DFT results

Rb6(O2)Br4 in C2/c
functional: r2SCAN+rVV10
total spin moment: 0.00 μB per formula unit

LiPtF6 in R-3
functional: r²SCAN
net moment: 1.00 μB/formula unit

Cs2Pd3Tl3Pb2 in R-3m
functional: r²SCAN
total spin moment per formula unit: 0.00 μB

SrHfO3 in Pnma
functional: r²SCAN
total magnetization per formula unit: 0.00 μB

Sc7Ga2Te2 in Imm2
functional: GGA-PBEsol
net moment: 0.00 μB/formula unit

Ni2FeCl7 in C2/m
functional: r2SCAN+rVV10
magnetic moment: 0.00 μB/formula unit

CoAg3 in P-6m2
functional: RPBE
remark: another spin order may be lower
magnetic moment: 1.83 μB per formula unit

Ruddlesden-Popper Ba2PbO4 in I4/mmm
functional: r²SCAN
total spin moment per formula unit: 0.00 μB

La3SnSi in Cmcm
functional: r2SCAN+rVV10
magnetic moment per formula unit: 0.00 μB

Na2Pb2S3 in C2/m
functional: r2SCAN+rVV10
magnetic moment: 0.00 μB per formula unit

SiO2 in P4_122
functional: r²SCAN
total spin moment: 0.00 μB/formula unit

NbCrCo in Amm2
functional: r²SCAN
remark: the magnetic order is undecided
magnetic moment: 1.84 μB per formula unit